We ran r2SCAN meta-GGA on SrY2PdO5 (P4/mbm) and found that its Sr-site Vzz is -3.13 ×10²¹ V/m², its Sr-site field-gradient asymmetry parameter is 0.00, its magnitude of the Sr quadrupole coupling constant is 23.1 MHz, its highest NQR transition frequency for Sr is 3.85 MHz, its Y-site Vzz is 4.34 ×10²¹ V/m² and its Y-site field-gradient asymmetry parameter is 0.37.
When BaV2Sb2 (P-1) is calculated with r2SCAN meta-GGA, the crystal density is 5.92 g cm⁻³, the formation energy with respect to competing phases is 70 meV/atom, the cohesive energy is 3.89 eV per atom and the total DOS at the Fermi energy is 0.41 per eV per atom.
We ran r2SCAN+rVV10 shifted to the HSE06 gap on CsNpBr6 (C2/c) and found that its computed E_onset − Eg is 0.12 eV, its direct-transition absorption onset at α = 10 × 10⁴ cm⁻¹ is 2.46 eV, its absorption coefficient at 589 nm from direct transitions is 1.7 per μm and its ideal PCE at 0.5 μm absorber thickness (direct transitions only) is 23.6 %.
When RbAlS2 (C2/c) is calculated with DFT (PBEsol), the extinction coefficient at 193 nm is 1.572 and the isotropically averaged refractive index n(λ → ∞) is 1.887.
We ran r2SCAN meta-GGA on CoAlGe (P4/nmm) and found that its near-Fermi-level density of states (DOS, window half-width ≈ 0.4 eV) is 0.363 states/eV per atom, its spin polarization around the Fermi energy is 23.96 % and its maximum spin magnetic moment on a single atom is 0.623 Bohr magnetons.
We ran HSE12s on Sc substituting for Ca in CaIn3 (P63/mmc) (substitution level 1/6) and found that its near-Fermi-level density of states (DOS, window half-width ≈ 0.4 eV) is 0.439 states/eV per atom.
When K2AsHF6 (P1) is calculated with r2SCAN meta-GGA, the mean Bader effective charge QB of K is 0.91 e, the mean Bader effective charge QB of As is 2.06 e, the mean Bader effective charge QB of H is 0.74 e and the mean Bader effective charge QB of F is -0.77 e.
We ran r2SCAN+U on MnO(SO4) (Pnma) and found that its Mn-site Vzz is -17.9 ×10²¹ V/m², its Mn-site field-gradient asymmetry parameter is 0.03, its magnitude of the Mn quadrupole coupling constant is 143 MHz, its highest NQR transition frequency for Mn is 42.8 MHz, its S-site Vzz is 1.32 ×10²¹ V/m² and its S-site field-gradient asymmetry parameter is 0.57.